First-principles data

With r²SCAN+rVV10, we obtain for Br7Pu3Se [P3m1, No. 156] an electron effective mass of 33.00 m_e.